DFT results

Compound & Symmetry & Case & Method & Result \\
\hline
SrSbO$_{3}$ & C2/m, monoclinic & - & rSCAN & volume 14.3 Å3/atom \\
distrontium germanide & Fm$\bar{3}$m, cubic & - & GLLB-SC & electron effective mass m* 0.56 m_e \\
tungsten dinitride & Fd$\bar{3}$m, cubic & vanadium dopant on a tungsten site, chemical potentials set by the host's decomposition products & r2SCAN with HSE06 band edges & defect formation enthalpy with the Fermi energy at midgap 1.93 eV \\
Li$_{8}$NbO$_{6}$ & P$\bar{1}$, triclinic & - & r2SCAN and HSE06 & high-frequency dielectric constant ε$_{∞}$ 3.29; vibrational part of the static dielectric constant 9.81; refractive index n 1.81; optical anisotropy Δn 0.022; R (below E$_{g}$) 0.084; electronic polarizability α$_{e}$ 13.4 Å³ per formula unit \\